## Br5Ce4Re (space group C2/m)
r2SCAN+U results
average Bader charge of Ce: 1.46 e
average Bader charge of Re: -2.06 e
average Bader charge of Br: -0.75 e

## As2CaCuO7 (space group P2_1/c)
r2SCAN results
elongation of the Wulff shape: 1.1
Wulff shape flatness: 1.12
surface area fraction of the dominant form on the equilibrium crystal shape: 38 %
average surface energy of the equilibrium crystal shape: 0.70 J m-2
formation energy ΔE_f for a 5 nm crystallite: -1.631 eV per atom
sphericity (Wulff construction): 0.91

## BaFe2S3 (space group Pm)
r2SCAN results
convex hull distance ΔE_hull: 0.0 meV per atom
cohesion energy: 4.61 eV per atom
density: 4.25 g/cm3

## CoIr2Sc4Zn (space group R-3m)
r2SCAN results
net magnetization: 0.00 μB/atom